HSE06 gives Mg on Lu's site in Lu2Si2O7 (C2/m) (remark: further charges may be stable) an emission width at 300 K (electron capture at charge 0) of 0.80 eV. r2SCAN with HSE06 band edges predicts that Si_V in zircon scandium vanadate (remark: further charges may be stable) has an emission width at 300 K (electron capture at charge 0) of 0.65 eV. r2SCAN with HSE06 band edges gives V_O in monoclinic strontium calcium hafnium oxide SrCa3Hf4O12 (Pm, #6) (site 1b at 0.09 0.5 0.49) (remark: further charges may be stable) an emission width at 300 K (hole capture at charge +1) of 0.66 eV. r2SCAN+rVV10 with HSE06 band edges predicts that Zn_i in cubic zinc beryllium telluride Zn3BeTe4 (P-43m, #215) (remark: further charges may be stable) has an emission width at 300 K (electron capture at charge +1) of 0.26 eV. r2SCAN with HSE06 band edges predicts that Co_C in β-silicon carbide (remark: further charges may be stable) has an emission width at 300 K (electron capture at charge +2) of 0.41 eV. r2SCAN with HSE06 band edges predicts that C_O in alpha-gallium oxide has an emission width at 300 K (hole capture at charge +2) of 0.74 eV. r2SCAN with HSE06 band edges gives vanadium at the beryllium position in chalcopyrite beryllium silicon nitride an emission width at 300 K (electron capture at charge +2) of 0.64 eV. r2SCAN+rVV10 with HSE06 band edges gives Se_Sb in orthorhombic BiSbSe3 (Pnma, #62) an emission width at 300 K (hole capture at charge 0) of 0.32 eV.